Simulation summary

Q: What does hybrid DFT (HSE06) give for cotunnite-type manganese(II) fluoride (Pnma) (remark: not the ground state)?
A: The cell volume is 136.2 Å³ and the number of atoms in the cell is 12.